Computed values

Crystal  Space group  Method  Band gap pressure coefficient [meV/GPa]  Computed derivative of the band gap with respect to ln V [eV]  Computed hydrostatic deformation potential of the lowest direct gap (dE/d ln V) [eV]  d ln M/d ln V  Bulk modulus (K) [GPa]
Sr2SnIrO6  P21/c, monoclinic  r²SCAN  -5.0  0.87  0.74  0.47  173